Simulation summary

## Zr3PtS6Se2 (No. 156)
rev-vdW-DF2 results
cell volume: 271.7 Å³
number of atoms in the cell: 12

## Ga3AlP2As2 (No. 160)
DFT (LDA) results
cell volume (hexagonal axes): 503.4 Å³
number of formula units Z: 3

## YBiO2(TeO3) (No. 8)
r²SCANh results
cell volume: 243.5 Å³
number of atoms in the cell: 16

## A15 Mo3Al (Pm-3n)
DFT (LDA) results
cell volume (Z = 2): 116.6 Å³